First-principles data

Formula & Space group & Method & Remark & Result \\
\hline
monoclinic InGa2AlP4 & Pm, monoclinic & hybrid DFT (HSE06) & - & volume of the conventional unit cell (8 atoms) 173.6 Å³ \\
monoclinic Sn7Si5 & C2, monoclinic & DFT (r2SCAN) & - & volume of the conventional unit cell (Z = 2) 679.4 Å³ \\
orthorhombic ZrHf3O8 & C222, orthorhombic & DFT (PBEsol) & - & volume of the conventional unit cell 336.6 Å³; number of formula units Z 2 \\
tetragonal Ca3CuN2O & P4/mmm, tetragonal & MACE-MPA-0 (machine-learned potential) & - & volume of the conventional unit cell 106.5 Å³; number of formula units Z 1 \\
Fe2Pd3Ni & C2/m & DFT (r2SCAN) & - & volume of the conventional unit cell 162.1 Å³; number of formula units Z 2 \\
tetragonal ZrTa2C3 & I4/mmm, tetragonal & DFT (r2SCAN) & - & volume of the conventional unit cell 140.1 Å³; number of atoms in the cell 12 \\
orthorhombic Fe5Pd6Ge & Immm, orthorhombic & PET-OMat-S (machine-learned potential) & - & volume of the conventional unit cell 337.3 Å³; number of formula units Z 2 \\
orthorhombic Os3O6BrCl5 & Fmm2, orthorhombic & rev-vdW-DF2 & doubtful: it relaxed to a cell whose proportions differ from the given one's by over 8% & volume of the conventional unit cell 1166 Å³; number of atoms in the cell 60 \\
rhombohedral RbNdO2 & R-3m, rhombohedral & DFT (r2SCAN) & - & volume of the conventional unit cell (hexagonal axes) 226.7 Å³; number of atoms in the cell 12 \\
hexagonal NbSe & P63/mmc, hexagonal & DFT (r2SCAN) & - & volume of the conventional unit cell (4 atoms) 71.24 Å³ \\
tetragonal Cd2ZnSSe2 & I-4m2, tetragonal & SevenNet-l3i5 (machine-learned potential) & - & volume of the conventional unit cell (12 atoms) 318.3 Å³; volume per atom 26.53 Å³ \\
γ-Ni & - & hybrid DFT (HSE06) & - & volume of the conventional unit cell 43.24 Å³; number of atoms in the cell 4; volume per atom 10.81 Å³ \\
chalcopyrite AgInSe2 & I-42d & PET-MAD-S 1.6+D3(BJ) (machine-learned potential) & - & volume of the conventional unit cell 439.7 Å³; number of formula units Z 4 \\
monoclinic RbAsF4 & C2, monoclinic & DFT (PBEsol) & - & volume of the conventional unit cell (Z = 2) 227.2 Å³ \\
Zr2C & P-3m1 & r2SCAN+SOC & - & volume of the conventional unit cell 52.38 Å³; number of formula units Z 1 \\
Sr2NpPuO6 & P21/c & DFT (r2SCAN) & - & volume of the conventional unit cell (20 atoms) 315.4 Å³; volume per atom 15.77 Å³ \\